First-principles data

According to r2SCAN shifted to the HSE06 gap, LiZnVO4 (Imma) has a photon energy hν at the 1 per micron onset of direct absorption of 4.33 eV, a theoretical energy difference ΔE (absorption onset minus band gap) of 0.07 eV, a photon energy hν at the 10 per micron onset of direct absorption of 4.67 eV, a 589 nm absorption coefficient due to k-conserving transitions of 0.00 per μm and a theoretical maximum power conversion efficiency of a 0.5 μm thick solar cell from direct absorption of 0.0 %.
According to r2SCAN, BaCa3Si10O6N12 (P1) has a C11 of 296 GPa, a C12 of 72.5 GPa, a C13 of 66.1 GPa, a C22 of 247 GPa, a C23 of 100 GPa and a C33 of 299 GPa.
At the LDA level, Li2CdSiTe4 (I-42m) shows a K0 of 35 GPa.
According to r2SCAN, AsCaN (P2₁/m, monoclinic) has a reflectance (λ = 450 nm) of 32 %, a reflectance (λ = 550 nm) of 40 %, a reflectance (λ = 633 nm) of 37 % and a reflectance (λ = 650 nm) of 37 %.
At the r2SCAN shifted to the HSE06 gap + spin-orbit coupling level, Al₆Ca₄O₁₂Po (I4̄3m, cubic) shows a static index of refraction (electronic only) of 1.76, an electronic part of the relative permittivity (εel) of 3.09, a RI at 589 nm of 1.82, a constringence of 16, a photon energy hν at the 1 per micron onset of direct absorption of 3.20 eV and a theoretical energy difference ΔE (absorption onset minus band gap) of 0.03 eV.
According to r2SCAN, Sc3HfAu4 (R-3m) has a color coordinate L* of 65, an a* value of 11, a yellowness (b*) of 8 and a chroma C* of 14.
According to r2SCAN, InPt₅Zn₄ (P4/mmm, tetragonal) has a volume-normalized absorption cross section of a small nanosphere in water (400–700 nm) of 20 μm²/μm³ and a volume-normalized absorption cross section of a small nanosphere in water (700–1350 nm) of 5.5 μm²/μm³.
At the r2SCAN level, pentlandite-type Co₈RuS₈ shows a C11 of 260 GPa, a C12 of 56.8 GPa and a C44 of 69.4 GPa.
At the r2SCAN level, 15R-SZn ((0001) in-plane biaxial strain of -0.8%) shows a strain perpendicular to the (0001) plane of 0.481 %.
According to vdW-DF2, a substitutional Sn impurity at the Sb site (site 1 of 4) in Ga₂In₃PSb₄ (Imm2, orthorhombic) (on 1 of 12 sublattice sites) has a near-Fermi-level density of states (DOS, window half-width ≈ 0.4 eV) of 0.198 states/eV per atom.
At the r2SCAN level, Ti2Rh (I4/mmm) shows a plasma frequency of 3.98 eV, a √⟨v_F²⟩ of 4.79 ×10⁵ m/s, an electrical resistivity times electron MFP of 15.0 ×10⁻¹⁶ Ω m², a lowest plasma frequency ωp of 3.25 eV, a maximum plasma frequency of 4.29 eV and a ρλ along the most favorable axis of 13.0 ×10⁻¹⁶ Ω m².
According to r2SCAN, PSiZn (C2/m, monoclinic) has a Zn 3d orbital occupancy per atom of 10, a centre of gravity of the occupied Zn 3d states with respect to the top of the valence band of -7.81 eV, a Si 3p orbital occupancy per atom of 2.7, a centre of gravity of the occupied Si 3p states with respect to the top of the valence band of -4.77 eV, a P 3p orbital occupancy per atom of 4.4 and a centre of gravity of the occupied P 3p states with respect to the top of the valence band of -3.80 eV.
At the r2SCAN level, MgP₂Pd₅ (Immm, orthorhombic) shows a volume per atom of 15.8 Å3/atom.
At the TM level, CdSe₄V₂ (C2/m, monoclinic) shows a near-Fermi-level density of states (DOS, window half-width ≈ 0.2 eV) of 0.515 states/eV per atom.
At the HSE06 + spin-orbit coupling level, free carriers (electrons) in K₃O₁₀S₂V (P2₁, monoclinic) (remark: The electrons are so heavy that they may hop rather than move in bands, which the calculation assumes) shows a Seebeck coefficient at 900 K and a carrier concentration of 1e+18 cm⁻³ of -866 μV K⁻¹, a Seebeck coefficient at 900 K and a carrier concentration of 1e+19 cm⁻³ of -667 μV K⁻¹, a Seebeck coefficient at 900 K and a carrier concentration of 1e+20 cm⁻³ of -469 μV K⁻¹ and a Seebeck coefficient at 900 K and a carrier concentration of 1e+21 cm⁻³ of -270 μV K⁻¹.
At the r2SCAN+rVV10 level, As₄O₈ (C2/c, monoclinic) shows a K0 of 20 GPa.
According to SevenNet-0 (machine-learned potential), Na₃S₃SeTa (Cm, monoclinic) has a volume per atom of 29.8 Å3/atom.
According to PET-OMat-S (machine-learned potential), CuMn₂Pb₃Sc₃ (Amm2, orthorhombic) has an E_form of -0.11 eV/atom.
At the rev-vdW-DF2 level, ZrTiMo2S8 (P-6m2) shows a near-Fermi-level density of states (DOS, window half-width ≈ 0.4 eV) of 0.293 states/eV per atom.
According to HSE06, Cl₄FeNa (P2₁2₁2₁, orthorhombic) has a maximum absolute local magnetic moment on Fe (atomic-sphere integration) of 3.94 μ_B and a maximum absolute local magnetic moment on Cl (atomic-sphere integration) of 0.15 μ_B.
According to r2SCAN+rVV10 shifted to the HSE06 gap, B₂K₂Se₇ (C2/c, monoclinic) has an index of refraction along b at a wavelength of 589 nm of 2.23, a RI at 589 nm (16° from the c axis) of 2.29 and a refractive index at 589 nm in a direction 47° from the a axis of 2.80.
At the r2SCAN level, InSi₃Sr₄ (Pmm2, orthorhombic) shows a volume-normalized absorption cross section of a small nanosphere in water (400–700 nm) of 13 μm²/μm³ and a volume-normalized absorption cross section of a small nanosphere in water (700–1350 nm) of 6.2 μm²/μm³.
According to HSE06, a selenium divacancy in 2H-Se₂W (remark: shallow levels aren't counted) has a maximum stable charge of 0 e and a lower limit of the stable charge-state range of -1 e.
At the r2SCAN+rVV10 level, Cl₅KNaY (C2/c, monoclinic) shows an E above hull of 66 meV/atom, an E_coh per atom of 4.05 eV/atom and a density of 2.30 g/cm3.
According to PBEsol, CaCdH2O2F2 (Pm) has an E_form of -2.12 eV/atom.
At the r2SCAN level, AlDyGe (Cmcm, orthorhombic) shows an electric field gradient (EFG) Vzz at aluminum nuclei of -2.17 ×10²¹ V/m², an asymmetry parameter η of the Al EFG tensor of 0.28, an Al quadrupolar coupling constant CQ (absolute value) of 7.70 MHz, a highest zero-field quadrupole resonance frequency of the Al nuclei of 2.28 MHz, an electric field gradient (EFG) Vzz at germanium nuclei of 6.36 ×10²¹ V/m² and an asymmetry parameter η of the Ge EFG tensor of 0.47.
According to r2SCAN, CdCu₂SeSnTe₃ (Cm, monoclinic) (-1% axial strain in the [100] direction) has a strain energy per atom of 0.555 meV/atom and a tension-positive uniaxial stress of -0.599 GPa.
At the r2SCAN+rVV10 level, Cl₆HgRb₂Zr (R3̄, rhombohedral) shows an E above hull of 103 meV/atom, an E_coh per atom of 3.64 eV/atom, a density of 3.51 g/cm3 and a formation energy with SOC of -2.002 eV/atom.
At the r2SCAN level, Fe₂Si₃Y₃ (Cmcm, orthorhombic) shows a plasma frequency of 1.76 eV, a √⟨v_F²⟩ of 2.48 ×10⁵ m/s, an electrical resistivity times electron MFP of 41.0 ×10⁻¹⁶ Ω m², a lowest plasma frequency ωp of 0.82 eV, a maximum plasma frequency of 2.19 eV and a ρλ along the most favorable axis of 27.3 ×10⁻¹⁶ Ω m².
According to r2SCAN, BaCu₃Zn₉ (C2/m, monoclinic) has a Ba 5d PDOS at EF (states/eV/Ba atom) of 1.36, a Cu 3d PDOS at EF (states/eV/Cu atom) of 0.11 and a Zn 3d PDOS at EF (states/eV/Zn atom) of 0.008.
At the r2SCAN level, zinc blende MgS shows a B/G of 2.82, a longitudinal speed of sound of 6.53 km/s, a vt of 3.21 km/s, an average sound velocity of 3.60 km/s, a ΘD of 379 K and an amorphous limit of the lattice thermal conductivity of 0.90 W/m-K.
According to PET-MAD-S 1.6 (machine-learned potential), As₂Cs₄KRb (P6̄m2, hexagonal) has a K0 of 12 GPa.